With HSE06+SOC, we obtain for electrons in SnGe2F8 in C2/m a S (900 K, doping 1e+18 cm⁻³) of -739 uV/K, a S (900 K, doping 1e+19 cm⁻³) of -540 uV/K, a S (900 K, doping 1e+20 cm⁻³) of -342 uV/K and a S (900 K, doping 1e+21 cm⁻³) of -147 uV/K.

With DFT-r2SCAN, we obtain for H1 Sb1 Zr1 in No. 129 a heat of formation of -0.6 eV/atom.

With DFT-r2SCAN, we obtain for Cd1 Dy2 Ge4 O12 in No. 2 a m_h at 14° to the (001) plane normal of 1.9 m0, a hole effective mass at 23 degrees from the direction perpendicular to the bc plane of 2.8 m0 and an effective hole mass 15° away from the [110] direction of 21 m0.

With DFT-r2SCAN, we obtain for Ga1 Pt2 Sn1 in No. 11 an Im ε_inter at ħω = 0.5 eV of 44, an Im ε_inter at ħω = 0.75 eV of 26, an Im ε_inter at ħω = 1 eV of 20, an Im ε_inter at ħω = 1.25 eV of 19, an Im ε_inter at ħω = 1.5 eV of 15 and an Im ε_inter at ħω = 2 eV of 12.

With WC, we obtain for Pb2 S2 Se1 Sn2 Te1 in No. 8 (remark: doubtful: it includes the strain energy of another functional's geometry) a mixing enthalpy with respect to Cm Pb₂Sn₂S₃Se and Cm Pb₂Sn₂Te₃Se of 13.86 meV/atom.

With r²SCAN+rVV10, we obtain for the Sn (100) [I4₁/amd]/KPrO₂ (0001) [R3̄m] interface a shortest nearest-neighbour distance across the interface of 3.71 Å and an interface dipole Δ of 2.29 eV.

With Stillinger-Weber (force field), we obtain for Cd4 Hg1 Se1 Te4 in No. 119 a min. optical phonon freq. at Γ (imag. as negative) of 37.34 cm⁻¹.

Calculations on Ba3 Ga3 N5 in No. 15 with DFT-r2SCAN yield a largest ω_LO among the polar modes of 682 cm⁻¹.